Simulation summary

PtSr2Ge3 (Fmmm, #69), Ge 3d core level, reference: germanium, in space group 227; r2SCAN; binding energy from the Fermi level 28.53 eV; binding energy shift -0.83 eV; initial state part of the shift -0.46 eV; screening part of the shift -0.37 eV
Co21Mn2B6 (Fm-3m, #225), Co 2p core level, reference: CoTe2, in space group 164; r2SCAN; binding energy from the Fermi level 778.28 eV; binding energy shift 0.22 eV; initial state part of the shift 0.75 eV; screening part of the shift -0.52 eV